DFT results

Ca$_6$As$_2$N [P2$_1$/c, #14]; DFT-HSE06; calculated bandgap: 0.00 eV